Computed values

Crystal & Symmetry & System & Method & Remark & Result \\
\hline
V$_{2}$GeC & P6$_{3}$/mmc, hexagonal & neutral $\mathrm{Vac_{V}}$, under vanadium-rich conditions & r2SCAN & - & defect formation energy (no ionic relaxation) 3.17 eV; change in net magnetic moment 0.0 μB \\
RuOF$_{2}$ & P2$_{1}$, monoclinic & - & r2SCAN & - & largest spin magnetic moment in an atom-centered sphere 0.72 μB; ΔE (lowest non-altermagnetic order minus lowest altermagnetic order) -2.4 meV per magnetic atom \\
Ga$_{4}$As$_{3}$N & P$\bar{4}$3m, cubic & - & HSE06 + SOC & - & intrinsic thermopower at 300 K -10 uV/K; intrinsic thermopower at 600 K -12 uV/K; intrinsic thermopower at 900 K -7 uV/K \\
ErPd2In & Fm-3m & - & r2SCAN & - & imaginary part of the interband dielectric function at 0.5 eV 60; imaginary part of the interband dielectric function at 0.75 eV 41; imaginary part of the interband dielectric function at 1 eV 34; imaginary part of the interband dielectric function at 1.25 eV 18; imaginary part of the interband dielectric function at 1.5 eV 8.7; imaginary part of the interband dielectric function at 2 eV 4.3 \\
TiN(001) in contact with scheelite-type PbWO$_{4}$(101) & - & - & r2SCAN+rVV10 & this method failed its lab check & work of interfacial separation per unit area 0.63 J/m²; interfacial work of adhesion (bounded above by 2γ of the metal) 0.63 J/m²; contact angle θ 130 ° \\
Hf$_{2}$CrPt$_{9}$ & P4/mmm, tetragonal & - & r2SCAN & - & Hf 5d partial density of states at the Fermi level per eV per Hf atom 0.16; Cr 3d partial density of states at the Fermi level per eV per Cr atom 1.53; Pt 5d partial density of states at the Fermi level per eV per Pt atom 0.62 \\
Cu$_{2}$In$_{2}$TeS$_{3}$ & C2, monoclinic & $\mathrm{In_{Cu}}$ & r2SCAN with HSE06 band edges & further charges may be stable & spectral width of the emission at T = 300 K (h⁺ capture, initial q = 0) 0.26 eV \\
TiSnO4 & Cm & interstitial Sn & HSE06 & - & E(3+/4+) - E$_{VBM}$ 3.02 eV; E$_{CBM}$ - E(3+/4+) 0.65 eV \\
erniggliite (Tl$_{2}$SnAs$_{2}$S$_{6}$) & - & - & r2SCAN+rVV10 & - & in-plane (ab) hole effective mass 1.3 m_e; hole effective mass along the c axis 2.0 m_e \\
K4GeSe4 & P-43n & Se on Ge's site, site 2a at 0 0 0, in the growth that favours it most & r2SCAN+rVV10 with HSE06 band edges & further charges may be stable & E$_{form}$ (E$_{F}$ at midgap) 1.19 eV \\
Na$_{2}$TlInBr$_{4}$ & P2/m, monoclinic & +3% uniaxial deformation along [100], cell otherwise fixed & N12 & - & strain energy E$_{s}$ 1.612 meV per atom; uniaxial stress (tension positive) 0.726 GPa \\
K$_{4}$Pu$_{3}$ZrSe$_{8}$ & R$\bar{3}$m, rhombohedral & - & r2SCAN+rVV10 & - & average volume of potassium atoms by Bader partitioning 21.4 Å³; average volume of plutonium atoms by Bader partitioning 22.1 Å³; average volume of zirconium atoms by Bader partitioning 14.5 Å³; average volume of selenium atoms by Bader partitioning 37.2 Å³ \\
non-crystalline Ge$_{0.29}$Sb$_{0.2}$Se$_{0.51}$ & - & - & r2SCAN with HSE06's shift & a learned potential made the glass; this method failed a lab check: Tauc gap, between like materials & calculated Tauc gap 0.821 eV \\
Ba$_{2}$LaInSe$_{4}$ & P2/m, monoclinic & - & r2SCAN and r2SCAN+rVV10 & - & clamped-ion dielectric permittivity ε(∞) 6.68; ionic dielectric constant 12.5; refractive index 2.58; birefringence 0.220; optical reflectivity at photon energies below E$_{g}$ 0.195; electronic dipole polarizability 41.4 Å³ per formula unit \\
Ti$_{3}$Mn$_{2}$In & P3m1, trigonal & - & r2SCAN & - & volumetric mass density 6.12 g/cm^3; decomposition energy ΔE$_{d}$ (compound minus competing phases) 77 meV per atom; cohesive energy of the solid 3.96 eV per atom; DOS at E$_{F}$ 0.63 per eV per atom \\
Ba2PdIrO6 & C2/m & - & r2SCAN & - & hull distance 72 meV per atom; cohesive energy of the solid 4.93 eV per atom; volumetric mass density 7.41 g/cm^3; energy of formation including the spin-orbit interaction -1.709 eV per atom \\
BaPbF$_{6}$ & R$\bar{3}$m, rhombohedral & using the BaMoF$_{6}$ cell parameters & HSE06 & - & calculated direct gap E$_{g}$,dir 5.560 eV \\
TiTe2 & P63mc & - & rVV10+SOC & - & average DOS within approximately ±0.2 eV of the Fermi level 0.552 states/eV per atom \\
BiMg$_{2}$ScO$_{6}$ & R3, rhombohedral & for T = 300 K & r2SCAN & - & upper cut-off frequency enclosing 50% of the integrated spectral thermal conductivity κ(ω) for 100 nm grains 85 cm-1; upper cut-off frequency enclosing 90% of the integrated spectral thermal conductivity κ(ω) for 100 nm grains 268 cm-1 \\
orthorhombic perovskite NdScO$_{3}$ & - & - & MS2 & - & orientation-averaged shear modulus G 87.1 GPa; tensile modulus (isotropic) 224 GPa; aggregate Poisson's ratio 0.285; second-order elastic constant C$_{11}$ 291 GPa; second-order elastic constant C$_{12}$ 115 GPa; second-order elastic constant C$_{13}$ 131 GPa \\
EuCl$_{2}$ & Pnma, orthorhombic & - & r2SCAN+rVV10 & - & first-neighbor distance r(Eu–Cl) 2.88 Å \\
AuAgIn & P4/nmm, tetragonal & - & PBEsol & - & atomic volume 18.6 Å3/atom \\
La$_{2}$IrPd(110) surface & P4/mmm, tetragonal & 7.6 Å thick film & HSE06 & - & average DOS within approximately ±0.2 eV of the Fermi level 0.487 states/eV per atom \\
BaAg$_{2}$SnSe$_{4}$ & I222, orthorhombic & - & r2SCAN + SOC & The undoped crystal's own electrons and holes change the coefficient by 10 μV/K or more up to 10¹⁸ per cm³ at 600 K and up to 10¹⁹ at 900 K, and the second set's often at heavier doping and lower temperature too. Those values hang on the gap, and on giving electrons and holes the same relaxation time. r2SCAN usually makes a gap too narrow. HSE06 gives these bands a gap of 0.88 eV & intrinsic thermopower at 300 K -111 uV/K; intrinsic thermopower at 600 K -47 uV/K; intrinsic thermopower at 900 K 8 uV/K \\
CuAsO$_{4}$ & C2/m, monoclinic & - & r2SCAN+rVV10 & - & single-crystal elastic constant C11 32.0 GPa; single-crystal elastic constant C12 8.3 GPa; single-crystal elastic constant C13 -3.7 GPa; single-crystal elastic constant C22 454 GPa; single-crystal elastic constant C23 55.4 GPa; single-crystal elastic constant C33 127 GPa \\
Hf$_{2}$NbGe$_{2}$(111) surface & P4/mbm, tetragonal & - & r2SCAN & - & work function 4.23 eV \\
FeAs$_{3}$O$_{9}$ & Cc, monoclinic & - & r2SCAN+U & - & hull distance 23 meV per atom; volumetric mass density 3.94 g/cm^3 \\
Al$_{3}$TiN$_{4}$ & Pm$\bar{3}$m, cubic & dilute limit of Cr doping & r2SCAN & it replaces Al & ΔH$_{sol}$ at saturation -1.08 eV; relaxation volume ΔV$_{rel}$ 0.9 Å³ per solute atom; solute magnetic moment 1.8 μB \\
Ni3MnSe6 & R3 & - & HSE06 & - & calculated band gap 0.00 eV \\
SrCaMgP2 & Cmc21 & - & r2SCAN+rVV10 & - & r.m.s. amplitude of vibration of strontium parallel to the a axis at 298 K 0.095 Å; rms displacement of Sr along the b axis at 298 K 0.093 Å; 298 K rms displacement ⟨u_c²⟩^(1/2) of strontium atoms 0.130 Å; r.m.s. amplitude of vibration of calcium parallel to the a axis at 298 K 0.092 Å; rms displacement of Ca along the b axis at 298 K 0.108 Å; 298 K rms displacement ⟨u_c²⟩^(1/2) of calcium atoms 0.087 Å \\
KLiPdF5 & C2/c & - & r2SCAN & - & atomic volume 15.1 Å3/atom \\
Y$_{3}$CuSi$_{2}$Al$_{3}$ & P$\bar{6}$2m, hexagonal & - & PET-OMAD-S (machine-learned potential) & - & second-order elastic constant C$_{44}$ 78.68 GPa; ν (Hill average) 0.240; polycrystalline longitudinal sound velocity 5.886 km/s; transverse sound velocity v$_{t}$ of the polycrystalline aggregate 3.444 km/s; θ$_{D}$ from the mean sound velocity 428.8 K \\